Calculated properties

Within r²SCAN, orthorhombic TaTiAl6 intermetallic [No. 65] (remark: doubtful: it includes the strain energy of another functional's geometry) is found to have a mixing enthalpy with respect to I4/mmm TiAl3 and I4/mmm TaAl3 of -4.677 meV atom⁻¹.